Computed values

Cs6PbS4 (P63mc) by HSE06 hybrid DFT => theoretical minimum direct energy gap 2.53 eV, theoretical band gap with SOC 2.41 eV, theoretical direct band gap with SOC 2.42 eV
CaY6Se8 (Fm-3m) by r2SCAN+rVV10 (remark: metallic, and in good metals electrons carry most of the heat) => Pugh ratio (K/G) 1.66, speed of sound (longitudinal) 5.01 km/s, transverse elastic wave velocity vt 2.90 km/s, Debye sound velocity vD 3.22 km/s, Debye temperature (ΘD) 327 K, minimum lattice thermal conductivity 0.70 W/(m·K)
KTaO3 (potassium tantalate) (R-3) by PET-OMAD-S (machine-learned potential) => bulk elastic modulus 75 GPa [expt.: KTaO3 (Pm-3m): bulk modulus = 230 GPa]
ordered Mg0.75Zn0.25O (P-43m), F-on-O substitution, at the allowed chemical potentials that minimize its formation energy by r2SCAN with HSE06 band edges (remark: further charges may be stable) => defect formation energy E^f for a mid-gap Fermi level -0.25 eV
CoNiSi4 (P4/mmm) by r2SCAN+DMFT at 600 K with a fixed double counting => magnetic-ion share of the DMFT DOS at the gap edge where that share is smaller (0 if gapless or if a wide band sets the gap) 0.00 %
Ca2Ni2Si (Immm) by r2SCAN meta-GGA => DOS at the Fermi level 0.53 per eV per atom
Mg3V2O8 (magnesium orthovanadate) (R-3m) by r2SCAN meta-GGA => αV/3 at 300 K 8.8 ×10⁻⁶ K⁻¹, mean coefficient of linear thermal expansion from 300 to 1000 K 10.6 ×10⁻⁶ K⁻¹, full-QHA average linear expansion coefficient α at 300 K 9.1 ×10⁻⁶ K⁻¹, Grüneisen parameter γ at 300 K 1.18, thermal pressure coefficient γV at 300 K 3.2 MPa/K, zero-point lattice expansion ΔV/V 0.93 % of volume
Mo0.5W0.5Se2/HfS2 van der Waals heterostructure by r2SCAN+rVV10 => interface binding energy 15.6 meV/Å², vertical distance between the layers 3.43 Å, interface dipole energy -0.0499 eV
TiTaC2 (R-3m), spin-orbit: if heavy by the Boltzmann equation for a metal (r2SCAN, scaled by Ziman's formula, with PBEsol's spin-orbit correction) => r2SCAN Ziman electron-phonon resistivity at 77 K, SOC-corrected where applicable 1.43 μΩ·cm
Bi2MgTiO6 (P1) by r2SCAN meta-GGA => bulk elastic modulus 60 GPa
Ca8Fe5Al3O20 (P1) by r2SCAN+U => single-crystal elastic constant C24 -6.9 GPa, single-crystal elastic constant C25 -0.2 GPa, single-crystal elastic constant C26 0.7 GPa, single-crystal elastic constant C34 4.7 GPa, single-crystal elastic constant C35 0.6 GPa, single-crystal elastic constant C36 0.6 GPa
CuBiSF2(1 0 0) surface (Cmcm), t_film = 5.8 Å by HSEsol => theoretical band gap 3.4 eV
Ti5Te4 (I4/m), absolute temperature 600 K by r2SCAN meta-GGA (remark: These force constants put the top of the spectrum at 262 cm⁻¹, where frozen waves give 276, so the fit is doubtful) => a-axis lattice thermal conductivity 1.4 W/(m·K), b-direction phonon thermal conductivity kph 1.4 W/(m·K), lattice thermal conductivity κl in the c direction 1.6 W/(m·K)
Ce6Pd12In5 (P63/mcm) by r2SCAN meta-GGA => volume per atom 21 Å^3/atom
K2PmScSe4 (P2/m) by HSE06 hybrid DFT (remark: 4f levels left out) => theoretical band gap 2.4 eV
Ba2Ca2Sb2O (I4/mmm), holes by HSE06 + SOC => 900 K Seebeck coefficient when doped to 1e+18 carriers per cubic centimeter 410 uV/K, 900 K Seebeck coefficient when doped to 1e+19 carriers per cubic centimeter 319 uV/K, 900 K Seebeck coefficient when doped to 1e+20 carriers per cubic centimeter 145 uV/K, 900 K Seebeck coefficient when doped to 1e+21 carriers per cubic centimeter 70 uV/K